First-principles data

LiBO2 (P2_1/c) by r²SCAN => crystallographic density Dx 2.24 g/cm3, energy relative to competing phases 16 meV atom⁻¹, cohesive energy of the solid 5.91 eV/atom; vs observed: density 2.18 g/cm³
rhombohedral Ni3Se2 (R32) by LDA => electronic density of states near the Fermi level (within about 0.4 eV) 0.442 states/eV per atom
Gd3HgN (Pm-3m) by r²SCAN => magnetic moment 0.00 μB per atom
AuBi2I (P-3m1) by r²SCAN => formation energy from the elements -0.15 eV/atom
Tl2Cu3Pd3O8 (C2/c) by HSE06+D3 => calculated smallest direct gap 1.84 eV, crystallographic density Dx 8.44 g/cm3
Zr2Cu (I4/mmm) by r2SCAN+rVV10, for the best-conducting or the mean polarisation => lowest plasmon energy for the most conductive or the average polarisation 15.41 eV
NiMn2F6 (P2/m) by r2SCAN+U => crystallographic density Dx 4.24 g/cm3, energy relative to competing phases 59 meV atom⁻¹
Lu2O2(SO4) (C2/c) by HSE => calculated smallest direct gap 7.32 eV
gamma-TiAl by GGA-PBEsol => e-ph resistivity at 300 K (I ∥ ab) 16.65 μΩ·cm, phonon-limited resistivity along the c axis at 300 K 30.89 μΩ·cm, electron-phonon coupling parameter 0.435, electronic mean free path at T = 300 K 5.133 nm; vs observed: TiAl (phase not stated): resistivity 48.5 μΩ cm (fused sample)
(110)-oriented Ir2Be surface (I4/mmm) by GGA-PBE => surface formation energy 2.41 J m-2
Tl3BiBr6 (P2_1/c) by GGA-PBE => magnetic moment 0.00 μB per atom
BiNi3Se6 (R-3) by r²SCAN => transport spin polarisation Pt (negative for minority spin) 0.0 %, minimum plasma energy ħω_p over all directions 0.76 eV, largest principal value of the plasma frequency tensor 1.52 eV, resistivity scaling figure of merit ρ0 × λ 57.3 10⁻¹⁶ Ω m², minimum ρλ over the transport axes 45.7 10⁻¹⁶ Ω m², ρ0λ along the worst transport axis 116.0 10⁻¹⁶ Ω m²